| Crystal | Space group | Theory | Formation energy [eV per atom] | measured |
|---|---|---|---|---|
| 3R-TaS2 | R3m | r2SCAN+rVV10 | -1.21 | TaS2 (phase not stated): formation enthalpy -354 kJ/mol (298.15 K) |
| tetragonal Ta4Ge (tantalum germanide) | I4/mmm | DFT-r2SCAN | -0.09 | - |
| tetragonal Hf-Mn-Rh-Pt compound HfMnRhPt | I-4m2 | DFT-r2SCAN | -0.86 | - |
| monoclinic Co2Ca2P2N | C2/m | DFT-r2SCAN | -0.87 | - |
| monoclinic Y6GeSi2Te3 | C2/m | r2SCAN+rVV10 | -1.35 | - |
| rhombohedral Y-Ni-Rh compound Y4NiRh2 | R-3m | DFT-r2SCAN | -0.61 | - |
| orthorhombic Al2Ge2S7 | Pmn21 | DFT-r2SCAN | -0.74 | - |
| rhombohedral W7Si3 (tungsten silicide) | R-3m | DFT-r2SCAN | 0.20 | - |